Computed values

Compound  Space group  Method  Result
Pb$_{4}$SrBaAs$_{4}$  P2/m, No. 10  optB88-vdW  unit cell volume 332.5 Å³; number of formula units Z 1; volume per atom 33.25 Å³
Pb2AlTaO6  Fm-3m  GAM  unit cell volume (Z = 4) 503.3 Å³